When Rb2CaP2O6 (space group R-3m) is calculated with r²SCAN shifted to the HSE06 gap, the onset of direct absorption at 1 per μm is 7.44 eV, the calculated onset above band gap is 1.05 eV, the onset of direct absorption at 10 per μm is 7.71 eV, the direct absorption at 589 nm is 0.00 per μm and the efficiency of an ideal solar cell 0.5 μm thick by direct absorption is 0.0 %. When C13H24N2O (space group P2/c) is calculated with r²SCAN+rVV10 shifted to the HSE06 gap, the onset of direct absorption at 1 per μm is 6.79 eV, the calculated onset above band gap is 0.62 eV, the onset of direct absorption at 10 per μm is 7.00 eV, the direct absorption at 589 nm is 0.00 per μm and the efficiency of an ideal solar cell 0.5 μm thick by direct absorption is 0.0 %. When PaI3Cl (space group C2/m) is calculated with r²SCAN+rVV10 shifted to the HSE06 gap, the onset of direct absorption at 1 per μm is 3.33 eV, the calculated onset above band gap is 0.44 eV, the onset of direct absorption at 10 per μm is 4.62 eV, the direct absorption at 589 nm is 0.00 per μm and the efficiency of an ideal solar cell 0.5 μm thick by direct absorption is 1.2 %. We ran r²SCAN+rVV10 shifted to the HSE06 gap on SrH2Cl2 (space group C2/m) and found that its onset of direct absorption at 1 per μm is 7.52 eV, its calculated onset above band gap is 0.14 eV, its onset of direct absorption at 10 per μm is 7.68 eV, its direct absorption at 589 nm is 0.00 per μm and its efficiency of an ideal solar cell 0.5 μm thick by direct absorption is 0.0 %. When NaY3SiS7 (space group P6_3) is calculated with r²SCAN shifted to the HSE06 gap, the onset of direct absorption at 1 per μm is 3.61 eV, the calculated onset above band gap is 0.44 eV, the onset of direct absorption at 10 per μm is 3.92 eV, the direct absorption at 589 nm is 0.00 per μm and the efficiency of an ideal solar cell 0.5 μm thick by direct absorption is 1.1 %. When RbPuF6 (space group R-3) is calculated with r²SCAN shifted to the HSE06 gap, the onset of direct absorption at 1 per μm is 3.86 eV, the calculated onset above band gap is 0.08 eV, the onset of direct absorption at 10 per μm is 6.34 eV, the direct absorption at 589 nm is 0.00 per μm and the efficiency of an ideal solar cell 0.5 μm thick by direct absorption is 0.1 %. We ran r²SCAN shifted to the HSE06 gap on NaMgAsO4 (space group I-4) and found that its onset of direct absorption at 1 per μm is 6.41 eV, its calculated onset above band gap is 0.57 eV, its onset of direct absorption at 10 per μm is 6.79 eV, its direct absorption at 589 nm is 0.00 per μm and its efficiency of an ideal solar cell 0.5 μm thick by direct absorption is 0.0 %. We ran r²SCAN+rVV10 shifted to the HSE06 gap on CdGaF5·7H2O (space group P-1) and found that its onset of direct absorption at 1 per μm is 6.90 eV, its calculated onset above band gap is 0.26 eV, its onset of direct absorption at 10 per μm is 8.57 eV, its direct absorption at 589 nm is 0.00 per μm and its efficiency of an ideal solar cell 0.5 μm thick by direct absorption is 0.0 %.